| compound | symmetry | method | result |
|---|---|---|---|
| ZnTe | P63mc | r2SCAN | conventional cell volume 342.9 Å³; number of atoms in the cell 12 |
| In3GaAlAs5 | Imm2 | PET-OMAD-S (machine-learned potential) | conventional cell volume 519.3 Å³; number of formula units Z 2 |
| Mn3Sb2 | R-3m | PBEsol | conventional cell volume (hexagonal axes) 479.8 Å³; number of formula units Z 6 |
| AuAg3In2 | Pm | LDA | conventional cell volume (6 atoms) 107.1 Å³ |